Simulation summary

We ran PBEsol+SOC on cubic GaZr3 (space group Pm-3m, cubic) and found that its computed band-gap energy is 0.0 eV.

When triclinic GdPSe2S2 (space group P-1, triclinic) is calculated with HSE06, the computed band-gap energy is 2.2 eV.

We ran HSE06 on tetragonal GaScSr (space group P4/nmm, tetragonal) and found that its computed band-gap energy is 0.3 eV.

When monoclinic IrMn3Sc2 (space group C2/m, monoclinic) is calculated with r²SCAN, the computed band-gap energy is 0.0 eV.

We ran HSE06 on tetragonal Ir3RhSr2Si4 (space group P-4m2, tetragonal) and found that its computed band-gap energy is 0.0 eV.

We ran HSE06 on tetragonal BiIn2P (space group I-42d, tetragonal) and found that its computed band-gap energy is 0.0 eV.

We ran PBEsol on orthorhombic niobia (Nb2O5) (space group Pmma, orthorhombic) (biaxially strained by +1% in the (001) plane) and found that its computed band-gap energy is 1.3 eV. In the lab, Nb2O5 (phase not stated) shows a band gap of 3.4 eV (n-type).

We ran r²SCAN on trigonal Ru3HfTaTi (space group P3m1, trigonal) (cell parameters taken from TiTaNbRu3) and found that its computed band-gap energy is 0.0 eV.

We ran HSE06 on orthorhombic NbHfC (space group Pmn21, orthorhombic) and found that its computed band-gap energy is 0.0 eV.

When monoclinic Pt2SnMoSe8 (space group P2/m, monoclinic) is calculated with HISS, the computed band-gap energy is 0.0 eV.

We ran M06-SX on rhombohedral Cd6S5Te (space group R3, rhombohedral) and found that its computed band-gap energy is 1.9 eV.

We ran HSE06 on monoclinic Si2CO6 (space group C2, monoclinic) (biaxially strained by +0.5% in the (001) plane) and found that its computed band-gap energy is 8.1 eV.

We ran AM05 on Zr2Au4Mg3 (space group P-3m1) and found that its computed band-gap energy is 0.0 eV.

We ran HSE06 on Ba2Be2O(BO3)2 (space group P-6c2) and found that its computed band-gap energy is 5.6 eV.

We ran HSE06 on MnTi3Se6 (space group R-3) and found that its computed band-gap energy is 0.6 eV.

When WO3 (space group P21/c) (+3.6% shear strain between [001] and [010]) is calculated with HSE06, the computed band-gap energy is 3.1 eV. Experimentally, unstrained WO3 (phase not stated) has a band gap of 2.8 eV (indirect, approximate).

When Ba2ZnSbO6 (space group Fm-3m) is calculated with HSE06, the computed band-gap energy is 0.0 eV.

We ran r²SCANh on monoclinic InTlSc2Se4 (space group P2/m, monoclinic) and found that its computed band-gap energy is 1.0 eV.

We ran GW (G₀W₀@r²SCAN) on orthorhombic Ti2PbO5 (space group Pmmn, orthorhombic) and found that its computed band-gap energy is 4.4 eV.

When tetragonal RuTiHf2 (space group P4/mmm, tetragonal) is calculated with HSE06, the computed band-gap energy is 0.0 eV.

We ran an optimally tuned hybrid with spin-orbit coupling on tetragonal ZnCdSi2P4 (space group I-4, tetragonal) and found that its computed band-gap energy is 2.2 eV.

We ran mBEEF on a (110) film of ScIrGa2 (about 8 Å thick (on the ordered crystal's own axes), with Mg for the outermost Sc) and found that its computed band-gap energy is 0.0 eV.

We ran HSE06 on hexagonal NiSc2As2 (space group P63/mmc, hexagonal) and found that its computed band-gap energy is 0.0 eV.

When orthorhombic palladium(IV) fluoride (PdF4) (space group Fdd2, orthorhombic) is calculated with LDA, the computed band-gap energy is 0.8 eV.